Calculated properties

Formula; Symmetry; Functional; Result
USbS4; C2/m; r2SCAN+rVV10; "electron effective mass in a direction tilted 14 degrees from the c axis 5.1 mₑ; conduction-band effective mass along b 11 mₑ; effective mass of conduction electrons along a direction inclined 14° to the reciprocal lattice vector a* 16 mₑ"
LiCu2VSe4; P-42m; r²SCAN; "electron mass m* in the basal (ab) plane 4.9 mₑ; electron mass parallel to the c-axis 1.8 mₑ"
TlVI4; P-1; r2SCAN+U+rVV10; "electron effective mass in a direction tilted 18 degrees from the c axis 0.46 mₑ; electron effective mass along a direction 22° from [100] 5.6 mₑ; effective mass of electrons (13° from the normal to the a–c plane) 23 mₑ"
ZnSn2O5; Cmcm; r²SCAN; "electron mass parallel to the c-axis 0.24 mₑ; a-axis electron effective mass 0.26 mₑ; conduction-band effective mass along b 0.26 mₑ"
LaYS3; P21/m; r2SCAN+rVV10; "conduction-band effective mass along b 0.38 mₑ; electron effective mass in a direction tilted 11 degrees from the c axis 0.44 mₑ; effective mass of conduction electrons along a direction inclined 11° to the reciprocal lattice vector a* 1.5 mₑ"
LiSrLaS3; Pnma; r²SCAN; "conduction-band effective mass along b 0.62 mₑ; a-axis electron effective mass 0.99 mₑ; electron mass parallel to the c-axis 1.2 mₑ"
V3SbO9; Cc; r²SCAN; "conduction-band effective mass along b 1.5 mₑ; a-axis electron effective mass 1.9 mₑ; m_e* (⊥ ab) 3.4 mₑ"
Ba2U(SH)S4; Cmc21; r2SCAN+rVV10; "a-axis electron effective mass 6.5 mₑ; electron mass parallel to the c-axis 11 mₑ"